First-principles data

crystal, symmetry, theory, result
hexagonal Y-Ni-Cu-Al compound Y₃NiCu₂Al₃, #189, MACE-MPA-0 (machine-learned potential), cell volume V (Z = 1) 172.4 Å³
orthorhombic PdSbAs, #31, HISS, cell volume V 124.4 Å³; number of formula units Z 2
monoclinic Cs-Au-Bi compound Cs₅Au₂Bi, #8, GGA-PBE, cell volume V (16 atoms) 1055 Å³
tetragonal Mn₂IrZn₂PtAl₂, #115, HSEsol, cell volume V 112.7 Å³; number of formula units Z 1; volume per atom 14.08 Å³